First-principles data

[r2SCAN] orthorhombic Ho2S (Pnma): average volume per atom = 25.3 Å³/atom
[r²SCAN shifted to the HSE06 gap] rhombohedral KVF6 (R-3): ordinary refractive index at 589 nm = 1.70, refractive index nc at 589 nm = 1.71
[r2SCAN] orthorhombic Mg8RuCu2 (Immm): optical absorption per unit volume of a small spherical particle in water between 400 and 700 nm = 15 μm²/μm³, optical absorption per unit volume of a small spherical particle in water between 700 and 1350 nm = 4.3 μm²/μm³
[r2SCAN] orthorhombic ordered AgTe0.5S0.5 (Cmc21): formation energy = -0.05 eV atom⁻¹
[HSE06+SOC] BaLaAgTe2S (Cmcm): Sa (undoped, 900 K) = -69 uV/K, Sb (undoped, 900 K) = 81 uV/K, Sc (undoped, 900 K) = -668 uV/K
[r²SCAN+rVV10] monoclinic DyBiBr6 (C2): 5d-projected electron count per Dy site in the occupied bands = 1.7, 6s-projected electron count per Bi site in the occupied bands = 2.0, barycentre of the filled part of the Bi 6s band referenced to the valence band edge Ev = -9.19 eV, 6p-projected electron count per Bi site in the occupied bands = 2.0, 4p-projected electron count per Br site in the occupied bands = 5.3, barycentre of the filled part of the Br 4p band referenced to the valence band edge Ev = -1.46 eV
[r²SCAN+rVV10] PbS(111) with a Cr5B3(112) overlayer (remark: this method failed a lab check: work of separation): ideal work of separation (W_sep) = 2.45 J/m²
[r2SCAN] trigonal Li3YAs2 (P-3m1): conduction-band effective mass = 0.33 m_e
[r²SCAN+rVV10] tetragonal LiCa7Y2BiS4F16 (I4mm): mass per unit volume = 4.01 g/cm^3, decomposition energy (negative if stable) = 25 meV per atom, cohesive energy per atom = 5.41 eV atom⁻¹
[r2SCAN] rhombohedral NaBa4YIr2O12 (R-3m): decomposition energy per O2 released = 3.75 eV per molecule, mass loss as O2 in the first decomposition step = 2.6 %
[r2SCAN] orthorhombic MgPd5Pt2 (Pbam): Fermi-level density of states g(EF) in the presence of SOC = 1.13 per eV per atom
[r2SCAN] hexagonal Ta4GeB2As (P-6m2): dip position in the reflection spectrum = 410 nm, reflectance at the dip minimum = 42 %
[HSE06+SOC] tetragonal BaPdTe (I41md): intrinsic S at T = 600 K (DOS scattering model) = 805 uV/K, intrinsic S at T = 900 K (DOS scattering model) = 514 uV/K
[HSE06] SrAlSiN3 (P21): ε_inf = 4.43, n = 2.10, linear birefringence = 0.061, reflectance in the transparent region below the gap = 0.127, electronic polarizability volume = 9.33 Å³ per formula unit
[TM] Au3Sn2 (Fdd2): near-Fermi-level density of states (DOS, window half-width ≈ 0.2 eV) = 0.301 states/eV per atom
[r²SCAN+rVV10] spinel MgSc2Se4 (Fd-3m), (100) surface: specific surface energy = 0.66 J/m²